Computed values

According to r2SCAN meta-GGA, RhRuF6 in R-3 (at 600 K) has a lattice contribution to the thermal conductivity of 9.1 W m-1 K-1, a lattice thermal conductivity κ$_{pure}$ of isotopically pure material of 9.2 W m-1 K-1, a κ$_L$ at 100 nm grain size of 7.1 W m-1 K-1, a phonon thermal diffusivity of 2.8 mm²/s, a C$_V$/V of 3.25 MJ/(m³ K) and a heat-capacity-weighted anharmonic linewidth (% of frequency) of 4.1.
At the r²SCAN+U level, Zn$_2$Ni$_3$O$_8$ in C2/m, monoclinic (for T = 600 K) shows a lattice contribution to the thermal conductivity of 7.8 W m-1 K-1, a lattice thermal conductivity κ$_{pure}$ of isotopically pure material of 7.9 W m-1 K-1, a κ$_L$ at 100 nm grain size of 5.3 W m-1 K-1, a phonon thermal diffusivity of 2.0 mm²/s, a C$_V$/V of 3.88 MJ/(m³ K) and a heat-capacity-weighted anharmonic linewidth (% of frequency) of 2.3.